SrPd<sub>6</sub>Al<sub>12</sub> intermetallic (R-3m) by r²SCAN -> interband ε2 (0.5 eV) 56, interband ε2 (0.75 eV) 50, interband ε2 (1 eV) 42, interband ε2 (1.25 eV) 32, interband ε2 (1.5 eV) 32, interband ε2 (2 eV) 29
Ca<sub>2</sub>SnO<sub>4</sub> (calcium tin oxide) (P2<sub>1</sub>/m), under an applied pressure of 4 GPa by GGA-PBEsol -> lowest optical phonon at the zone centre (negative if imaginary) -144.4 cm⁻¹, mean electronic relative permittivity 3.677, long-wavelength refractive index (mean over directions) 1.917
La5C2I9 (P-1) by r²SCAN+rVV10 -> energy above hull 0.0 meV/atom, cohesive energy 4.64 eV/atom, density 5.43 g/cm³, formation energy with spin-orbit coupling -1.527 eV/atom
CoRu intermetallic (Pmma), (101)-oriented surface, outermost layer Co, subsurface Ru by r²SCAN -> moment within spheres of topmost atoms (Co) 2.00 μB, moment within spheres of topmost atoms (Ru) 0.84 μB